First-principles data

Crystal & Symmetry & Case & Method & Remark & Result \\
\hline
monoclinic zirconia & P21/c & F interstitial complexed with a C substitutional on O & DFT-r2SCAN & C_O–F_i(-1) can rearrange into a lower defect; the host may rearrange around C_O–F_i(-1); C_O–F_i can rearrange into a lower defect; F_i can rearrange into a lower defect & association energy (positive = bound) for C_O[0] + F_i[-1] -> (C_O–F_i)[-1] 1.42 eV \\
4H-SiC & P63mc & Al on Si's site next to interstitial C & DFT-HSE06 & - & association energy (positive = bound) for Al_Si[0] + C_i[+2] + h⁺ -> (Al_Si–C_i)[+3] 1.49 eV; association energy (positive = bound) for Al_Si[-1] + C_i[+2] -> (Al_Si–C_i)[+1] 1.39 eV; association energy (positive = bound) for Al_Si[-1] + C_i[+1] -> (Al_Si–C_i)[0] 0.88 eV; association energy (positive = bound) for Al_Si[-1] + C_i[0] -> (Al_Si–C_i)[-1] 0.41 eV; association energy (positive = bound) for Al_Si[-1] + C_i[-1] -> (Al_Si–C_i)[-2] -0.17 eV \\
m-hafnium oxide & - & vacant O site complexed with a Si substitutional on Hf & PBE0 & some electrons of Si_Hf(-2) may be the host's own & association energy (positive = bound) for Si_Hf[-2] + Va_O[0] -> (Si_Hf–Va_O)[-2] 0.78 eV \\
α-quartz silica & P3221 & B substitutional on Si complexed with a B substitutional on Si & PBE0 & - & association energy (positive = bound) for B_Si[-1] + B_Si[0] -> (B_Si–B_Si)[-1] 0.67 eV; association energy (positive = bound) for B_Si[-1] + B_Si[-1] -> (B_Si–B_Si)[-2] -1.37 eV \\
wurtzite GaN & P63mc & Sn on Ga's site next to Zn on Ga's site & DFT-HSE06 & - & association energy (positive = bound) for EF at the VBM 0.15 eV; association energy (positive = bound) for EF at midgap 0.49 eV; association energy (positive = bound) for EF at the CBM 0.49 eV; association energy (positive = bound) for neutral defects 3.35 eV \\
beta-Ga2O3 & C2/m & N on O's site next to S on O's site & DFT-r2SCAN & N_O–S_O(+5) may not be converged; the host may rearrange around N_O–S_O(+5); S_O(+4) may not be converged; the host may rearrange around S_O(+4) & association energy (positive = bound) for N_O[+1] + S_O[+4] -> (N_O–S_O)[+5] 0.84 eV \\